First-principles data

- WNi2 (Immm): DFT (r2SCAN) r²SCAN ΔE_ads(H) -0.85 eV, r²SCAN ΔE_ads(O) -0.97 eV, r²SCAN adsorption energy difference ΔE_H* − ΔE_O* 0.12 eV
- tetragonal CuPd3Sr2Zn4 (P-4m2): DFT (r2SCAN) imaginary part of the interband dielectric function at 3 eV 6.3, imaginary part of the interband dielectric function at 5 eV 3.2